Calculated properties

chalcopyrite ZnGeP2 (space group I-42d), Zn 2p core level, reference: zinc, in space group 194; r2SCAN meta-GGA; binding energy from the valence band top 1021.35 eV; binding energy shift -0.45 eV; initial state part of the shift -0.96 eV; screening part of the shift 0.51 eV